{"formula": "orthorhombic CoPSe", "sg": "Pmn2_1, orthorhombic", "xc": "DFT (LDA)", "density of states within about 0.2 eV of the Fermi level [states/eV per atom]": 0.107}